With PBEsol+D3(BJ), we obtain for CSe2 (space group Pbcn) (remark: doubtful) an electron effective mass of 1.44 m_e.

Calculations on C15H11ClN4 (space group P-1) with r2SCAN+rVV10 yield an electron effective mass of 6.30 m_e.

With r2SCAN+U, we obtain for SnV(PO4)2 (space group P2_1/m) an electron effective mass of 0.66 m_e.

With r²SCAN, we obtain for Ca2P6O17 (space group P2_1) an electron effective mass of 0.58 m_e.

With MGGAC, we obtain for B2SbP (space group Pmc2_1) an electron effective mass of 0.28 m_e.

Calculations on Ag2ScF5 (space group Immm) with r²SCAN yield an electron effective mass of 0.63 m_e.

With r2SCAN+rVV10, we obtain for CuMoTeO6 (space group P-421m) an electron effective mass of 4.20 m_e.

Calculations on Ga2TeSe4 (space group I4/m) with GLLB-SC yield an electron effective mass of 0.27 m_e.

With GGA-PBEsol, we obtain for MgLa2O4 (space group Imma) an electron effective mass of 0.47 m_e.

Calculations on SrCrTi(PO4)3 (space group R3c) with r2SCAN+U yield an electron effective mass of 8.70 m_e.

With GGA-PBEsol, we obtain for MgZn4Se4Te (space group R3m) (on the lattice of CdZn4Se4Te) (remark: doubtful: the gap is so narrow that the bands may be inverted) an electron effective mass of 0.09 m_e.

Calculations on Li8SnGeO8 (space group Amm2) with mBJ yield an electron effective mass of 0.78 m_e.

Calculations on Na2PaSb2Se6 (space group C2/m) with r2SCAN+rVV10 yield an electron effective mass of 1.20 m_e.

Calculations on GeSi5N8 (space group F-43m) with AM05 yield an electron effective mass of 0.41 m_e.

Calculations on Li2MnSnSe4 (space group I-4) (-1.5% biaxial strain in the (110) plane) with r²SCAN yield an electron effective mass of 0.68 m_e.

With r2SCAN+rVV10, we obtain for PtGeF6 (space group C2/m) an electron effective mass of 3.40 m_e.